Compound; Symmetry; Functional; Result
Ba2HgTe2; P4/nmm; r2SCAN+rVV10, harmonic, at constant volume; constant-volume heat capacity at 298 K (r2SCAN, harmonic approximation) 123.5 J/(mol K)
Ta2Ti4CN2; C2; PBEsol+DMFT; coefficient of the T-linear term in the electronic heat capacity 18.612 mJ/(mol K²)
Gd2CuGa3; P3m1; r²SCAN; "formation energy relative to the convex hull 6 meV/atom; cohesive energy 4.04 eV/atom; density of states at the Fermi level 0.16 per eV per atom; bare Sommerfeld coefficient 2.22 mJ/(mol K²); density ρ 8.05 g/cc"
Rb2Ba(CO3)2; R-3m; a learned potential, harmonic, on a structure that the potential relaxed and DFT didn't; "upper-to-lower edge frequency ratio of the lowest phonon band gap (machine-learning potential, 1 if no gap) 2.55; vibrational zero-point energy calculated with a machine learning force field 85.7 meV/atom; harmonic lattice entropy at 298 K from ML force field phonons 286 J/(mol K)"